TiPd3Al in Cmcm / r²SCAN / L*: 75 / a* (CIELAB colour): 3 / b* value: 1 / CIELAB chroma C*: 3
Hf2TiAuC in P4/mmm / r²SCAN / L*: 74 / a* (CIELAB colour): 3 / b* value: -5 / CIELAB chroma C*: 6
AgAsSeS in Pm / r²SCAN / L*: 69 / a* (CIELAB colour): 0.00 / b* value: 4 / CIELAB chroma C*: 4
HfGa3Al2 in Cmmm / r²SCAN / L*: 84 / a* (CIELAB colour): 2 / b* value: -3 / CIELAB chroma C*: 3
Y8GeP3Te4 in R-3m / r2SCAN+rVV10 / L*: 61 / a* (CIELAB colour): 4 / b* value: -3 / CIELAB chroma C*: 5
Sc2RhAg in Fm-3m / r²SCAN / L*: 70 / a* (CIELAB colour): 7 / b* value: 9 / CIELAB chroma C*: 12
ScPd5S in P4/mmm / r²SCAN / L*: 78 / a* (CIELAB colour): 4 / b* value: 6 / CIELAB chroma C*: 7
Ca2MgIn8 in P4/mmm / r²SCAN / L*: 92 / a* (CIELAB colour): 0.00 / b* value: 1 / CIELAB chroma C*: 1
Ca2AuGa3Al4 in P-4m2 / r²SCAN / L*: 80 / a* (CIELAB colour): -1 / b* value: -3 / CIELAB chroma C*: 3
Mg2Pd6Cu in P42/mnm / r²SCAN / L*: 80 / a* (CIELAB colour): 1 / b* value: 2 / CIELAB chroma C*: 3
NiPt2Au in P4mm / r²SCAN / L*: 86 / a* (CIELAB colour): 1 / b* value: 6 / CIELAB chroma C*: 6
TiRhSi in P21/m / r²SCAN / L*: 80 / a* (CIELAB colour): -1 / b* value: 3 / CIELAB chroma C*: 4
Ba4GaSb4 in P42/nmc / r2SCAN+rVV10 / L*: 62 / a* (CIELAB colour): 1 / b* value: 0.00 / CIELAB chroma C*: 1
LaPtCuGe2 in I-4m2 / r²SCAN / L*: 73 / a* (CIELAB colour): -2 / b* value: 3 / CIELAB chroma C*: 4
Pd6Ag5Al in Cmmm / r²SCAN / L*: 82 / a* (CIELAB colour): 0.00 / b* value: 6 / CIELAB chroma C*: 6
Li2CaAl2Ge2 in R-3m / r²SCAN / L*: 77 / a* (CIELAB colour): -2 / b* value: -3 / CIELAB chroma C*: 4
MgNi2Cu in I4/mmm / r²SCAN / L*: 79 / a* (CIELAB colour): 1 / b* value: 4 / CIELAB chroma C*: 4
MgAu4ZnAl2 in R-3m / r²SCAN / L*: 91 / a* (CIELAB colour): 0.00 / b* value: -3 / CIELAB chroma C*: 3
Li2RhGe2 in R-3m / r²SCAN / L*: 77 / a* (CIELAB colour): 5 / b* value: 4 / CIELAB chroma C*: 6
Mg10Ag3Au3 in P-62m / r²SCAN / L*: 93 / a* (CIELAB colour): 0.00 / b* value: 1 / CIELAB chroma C*: 1
ZnInSb2 in I-42d / r2SCAN+rVV10 / L*: 56 / a* (CIELAB colour): -8 / b* value: -9 / CIELAB chroma C*: 12
Hf4C2SeS in P-6m2 / r²SCAN / L*: 75 / a* (CIELAB colour): 2 / b* value: 11 / CIELAB chroma C*: 11
La2Au4Ga3Bi in P-4m2 / r²SCAN / L*: 80 / a* (CIELAB colour): -2 / b* value: 5 / CIELAB chroma C*: 6
Ti3NbSn2C2 in P3m1 / r²SCAN / L*: 73 / a* (CIELAB colour): -1 / b* value: -3 / CIELAB chroma C*: 3
La2AgSe in Cmcm / r2SCAN+rVV10 / L*: 68 / a* (CIELAB colour): 4 / b* value: 5 / CIELAB chroma C*: 7
Sc2O2Te in P63/mmc / r²SCAN / L*: 61 / a* (CIELAB colour): 1 / b* value: -1 / CIELAB chroma C*: 2
Hf2Pd5Pt in Pbam / r²SCAN / L*: 82 / a* (CIELAB colour): -2 / b* value: -2 / CIELAB chroma C*: 3
Pd4Pt2In in C2/m / r²SCAN / L*: 86 / a* (CIELAB colour): 0.00 / b* value: 5 / CIELAB chroma C*: 5
Ag5SbS6 in C2/m / r²SCAN / L*: 53 / a* (CIELAB colour): 7 / b* value: -2 / CIELAB chroma C*: 7
TaNb in Fd-3m / r²SCAN / L*: 73 / a* (CIELAB colour): 2 / b* value: -5 / CIELAB chroma C*: 5
Lu2PtSi in Amm2 / r²SCAN / L*: 78 / a* (CIELAB colour): 0.00 / b* value: 1 / CIELAB chroma C*: 1
Ca3Pd9B2As in P-3m1 / r²SCAN / L*: 78 / a* (CIELAB colour): -4 / b* value: 6 / CIELAB chroma C*: 7